Simulation summary

Within r2SCAN + spin-orbit coupling, ZrCrSi (space group Pnma, #62) is found to have an orbital moments (spins along a, Zr) of -0.003 μB.

Within r2SCAN+U shifted to the HSE06 gap, Ba<sub>2</sub>La<sub>3</sub>Cr<sub>3</sub>Ti<sub>2</sub>O<sub>15</sub> (space group Cmmm, #65) is found to have a refractive index at 589 nm (along a) of 2.35, a refractive index at 589 nm (along b) of 2.37 and a refractive index at 589 nm (along c) of 2.33.

The 119Sn Mössbauer spectrum of PtSn5 (space group I4/mcm) was studied in r²SCAN, where its mean isomer shift against CaSnO3 or SnO2 equals 2.62 mm/s.

Ti<sub>7</sub>WN<sub>8</sub> (space group P-43m, #215) was studied in r²SCAN, where its volume equals 10 Å³/atom.